Simulation summary

| compound | space group | functional | remark | result |
|---|---|---|---|---|
| TlTmSe2 | R-3m | r2SCAN with spin–orbit coupling | - | S_undoped(900 K) with DOS scattering 680 uV/K |
| La2SnS5 | Pbam | HSE06 with spin–orbit coupling | - | S_undoped(300 K) with DOS scattering -969 uV/K; S_undoped(600 K) with DOS scattering -499 uV/K; S_undoped(900 K) with DOS scattering -339 uV/K |
| KSnSb | P63mc | HSE06 with spin–orbit coupling | - | S_undoped(300 K) with DOS scattering 641 uV/K; S_undoped(600 K) with DOS scattering 309 uV/K; S_undoped(900 K) with DOS scattering 185 uV/K |
| CuAu2InO6 | C2/c | r2SCAN with spin–orbit coupling | The undoped crystal's own electrons and holes change the coefficient by 10 μV/K or more up to 10¹⁹ per cm³ at 600 K and up to 10²⁰ at 900 K, and the second set's often at heavier doping and lower temperature too. Those values, of which some even have their sign reversed, hang on the gap, and on giving electrons and holes the same relaxation time. r2SCAN usually makes a gap too narrow. HSE06 gives these bands a gap of 1.81 eV; The holes are so heavy that they may hop rather than move in bands, which the calculation assumes | S_undoped(600 K) with DOS scattering -444 uV/K; S_undoped(900 K) with DOS scattering -269 uV/K |
| HgZn2Te3 | Cc | r2SCAN with spin–orbit coupling | The undoped crystal's own electrons and holes change the coefficient by 10 μV/K or more up to 10¹⁸ per cm³ at 900 K, and the second set's often at heavier doping and lower temperature too. Those values hang on the gap, and on giving electrons and holes the same relaxation time. r2SCAN usually makes a gap too narrow. HSE06 gives these bands a gap of 1.14 eV | S_undoped(600 K) with DOS scattering -612 uV/K; S_undoped(900 K) with DOS scattering -403 uV/K |
| Ag2HgSiSe4 | I-42m | HSE06 with spin–orbit coupling | - | S_undoped(600 K) with DOS scattering -749 uV/K; S_undoped(900 K) with DOS scattering -482 uV/K |
| ordered GeTe0.2Se0.8 | C2/m | HSE06 with spin–orbit coupling | - | S_undoped(300 K) with DOS scattering 499 uV/K; S_undoped(600 K) with DOS scattering 287 uV/K; S_undoped(900 K) with DOS scattering 201 uV/K |
| CoAs2 | Pnnm | HSE06 with spin–orbit coupling | - | S_undoped(300 K) with DOS scattering -20 uV/K; S_undoped(600 K) with DOS scattering -31 uV/K; S_undoped(900 K) with DOS scattering -37 uV/K |
| Hf2RuPdSb2 | I-42d | HSE06 with spin–orbit coupling | - | S_undoped(600 K) with DOS scattering -42 uV/K; S_undoped(900 K) with DOS scattering -57 uV/K |
| BaAg2Se2 | P-3m1 | r2SCAN with spin–orbit coupling | The undoped crystal's own electrons and holes change the coefficient by 10 μV/K or more up to 10¹⁸ per cm³ at 900 K, and the second set's often at heavier doping and lower temperature too. Those values hang on the gap, and on giving electrons and holes the same relaxation time. r2SCAN usually makes a gap too narrow. HSE06 gives these bands a gap of 1.50 eV | S_undoped(600 K) with DOS scattering -880 uV/K; S_undoped(900 K) with DOS scattering -594 uV/K |
| Si2Te | Cmcm | HSE06 with spin–orbit coupling | - | S_undoped(300 K) with DOS scattering -13 uV/K; S_undoped(600 K) with DOS scattering 0 uV/K; S_undoped(900 K) with DOS scattering 12 uV/K |
| perovskite BiRhO3 | - | r2SCAN with spin–orbit coupling | The undoped crystal's own electrons and holes change the coefficient by 10 μV/K or more up to 10¹⁹ per cm³ at 600 K and up to 10²⁰ at 900 K, and the second set's often at heavier doping and lower temperature too. Those values, of which some even have their sign reversed, hang on the gap, and on giving electrons and holes the same relaxation time. r2SCAN usually makes a gap too narrow. HSE06 gives these bands a gap of 1.65 eV | S_undoped(300 K) with DOS scattering -272 uV/K; S_undoped(600 K) with DOS scattering -238 uV/K; S_undoped(900 K) with DOS scattering -186 uV/K |